When Mg2Zn3Ge [R-3m, #166] is calculated with r2SCAN, the nearest neighbours (Zn–Zn) is 2.52 Å, the nearest neighbours (Zn–Ge) is 2.76 Å and the nearest neighbours (Mg–Zn) is 2.98 Å.
When N_S in Cd2ZnSe2S [Cmc21, #36] is calculated with r2SCAN+rVV10 with HSE06 band edges (remark: further charges may be stable), the unpaired electrons (charge 0) is 1 and the unpaired electrons (charge -1) is 0.00.